DFT results

Within r2SCAN+rVV10, N<sub>2</sub>S<sub>3</sub>Cl<sub>2</sub> (thiodithiazyl dichloride) in P2<sub>1</sub> is found to have a net magnetic moment of 0.00 μB/formula unit.
Within r2SCAN, HfAuMn in I4mm (remark: not the ground state) is found to have a net magnetic moment of 0.00 μB/formula unit.
Within HSE06, InAlN<sub>2</sub> in Pna2<sub>1</sub> is found to have a net magnetic moment of 0.00 μB/formula unit.
La<sub>3</sub>MoO<sub>7</sub> in Pmn2<sub>1</sub> was studied in r2SCAN+U, where its net magnetic moment equals 1.00 μB/formula unit.
Within PBE+U, EuAu<sub>3</sub>In<sub>3</sub> in Pmmn (remark: other calculations of this phase find no net moment) is found to have a net magnetic moment of 7.1 μB/formula unit.
Within optB86b-vdW, SnSiP in P-3m1 is found to have a net magnetic moment of 0.00 μB/formula unit.
Ti<sub>3</sub>Ru in Fm-3m was studied in PBEsol, where its net magnetic moment equals 0.00 μB/formula unit.
Within LDA, MgPt<sub>2</sub>Ni in Cmmm is found to have a net magnetic moment of 0.00 μB/formula unit.
U<sub>3</sub>RuRh<sub>2</sub>Sn<sub>3</sub> in P-6 was studied in BEEF-vdW (remark: another spin order may be lower), where its net magnetic moment equals 6.17 μB/formula unit.
Within r2SCAN, MgZr2Be2 in P4/mbm is found to have a net magnetic moment of 0.00 μB/formula unit.
K<sub>8</sub>ScS<sub>4</sub> in F-43m was studied in r2SCAN+rVV10 (remark: the magnetic order is undecided), where its net magnetic moment equals 0.86 μB/formula unit.
Ca<sub>3</sub>Al<sub>2</sub>O<sub>6</sub> (tricalcium aluminate) in I4/mmm was studied in r2SCAN, where its net magnetic moment equals 0.00 μB/formula unit.